Calculated properties

* hexagonal B$_2$CaRh$_3$ (space group P6/mmm): r²SCAN magnetic moment per formula unit 0.00 μB
* tetragonal Ga$_2$Se$_5$ (space group I4/m): vdW-DF-cx total spin moment per formula unit 0.00 μB
* hexagonal B$_{53}$LiY$_{27}$ (space group P$\bar{6}$m2): r²SCAN total magnetic moment 0.00 μB per formula unit
* V3Fe3Co2 (space group P-4m2): r²SCAN (remark: doubtful; another spin order may be lower) magnetic moment 8.80 μB/formula unit
* FeCoF4 (space group Cmmm): HSE06 (remark: another spin order may be lower) net moment per formula unit 1.00 μB
* trigonal Bi$_6$STe$_2$ (space group P$\bar{3}$m1): r2SCAN+rVV10 total magnetic moment 0.00 μB/formula unit
* tetragonal FePd$_2$ (space group I4$_1$/amd): r²SCAN total magnetic moment 3.97 μB per formula unit
* CuCrC2O6 (space group R-3): PBE+U (remark: another spin order may be lower) net magnetic moment per f.u. 3.0 μ_B
* Cs2Ni3ZrF12 (space group R-3m): PBE (remark: doubtful; another spin order may be lower) total spin moment per formula unit 6.00 μB
* hexagonal CsNdS$_2$ (space group P6$_3$/mmc): r²SCAN (remark: 4f moments left out) net magnetic moment per f.u. 0.00 μ_B
* cubic GeRu$_2$V (space group Fm$\bar{3}$m): revTPSS total spin moment 1.0 μB per formula unit
* LiPtF6 (space group R-3): r²SCAN magnetic moment per formula unit 1.00 μB
* hexagonal Co$_3$Ga$_3$Zn (space group P6$_3$/mmc): r²SCAN net magnetic moment 3.17 μB/formula unit
* trigonal PtS$_6$VZr (space group P3m1): HSEsol (remark: another spin order may be lower) total spin moment per formula unit 1.04 μB
* monoclinic Ag$_2$CdSeSiTe$_3$ (space group Cm): r2SCAN+rVV10 net magnetic moment 0.00 μB/formula unit
* BaLaO (space group P4/nmm): r2SCAN+rVV10 (remark: the magnetic order is undecided) net moment 0.00 μB/formula unit
* TiMoH4 (space group R-3m): r²SCAN magnetic moment 0.00 μB per formula unit
* hexagonal MoTe$_4$V (space group P$\bar{6}$m2): rev-vdW-DF2 net magnetic moment per f.u. 0.87 μ_B
* rhombohedral Ag$_2$Se (space group R$\bar{3}$): r²SCAN net moment 0.00 μB/formula unit
* Th2CO (space group R-3m): r²SCAN net magnetic moment per f.u. 0.00 μ_B
* trigonal I$_{36}$O$_{14}$Pb$_{19}$RuTi$_6$ (space group P3): r²SCAN net magnetic moment per f.u. 0.00 μ_B
* L12 Co$_3$Ti (space group Pm$\bar{3}$m): r²SCAN (remark: doubtful) net magnetic moment 2.80 μB per formula unit
* orthorhombic Cs$_2$LiO$_4$P (space group Cmc2$_1$): HSE06 magnetic moment 0.00 μB per formula unit
* monoclinic CsScSeTe (space group C2/c): r2SCAN+rVV10 net magnetic moment 0.00 μB per formula unit
* tetragonal AgAuTe$_4$Tl$_2$ (space group I$\bar{4}$): r²SCAN magnetic moment 0.00 μB/formula unit
* trigonal Bi$_4$Se$_7$Si (space group P$\bar{3}$m1): r2SCAN+D4 total magnetic moment 0.00 μB per formula unit
* cubic MgRh$_2$V (space group Fm$\bar{3}$m): LDA (VWN) magnetic moment 0.23 μB/formula unit
* monoclinic Br$_2$CuF$_2$K$_2$ (space group C2/m): HISS (remark: another spin order may be lower) net magnetic moment 1.00 μB per formula unit
* Hf4Ti2C2N3 (space group C2/m): PBEsol total magnetic moment 0.00 μB/formula unit
* La2FeAl3 (space group R-3m): LDA (VWN) (remark: another spin order may be lower) net magnetic moment 2.08 μB/formula unit
* rhombohedral B$_2$Mg$_3$Ni$_7$ (space group R$\bar{3}$m): r²SCAN total spin moment 0.00 μB/formula unit
* Mg4CoFe10O20 (space group C2/c): r2SCAN+U net magnetic moment 7.0 μB/formula unit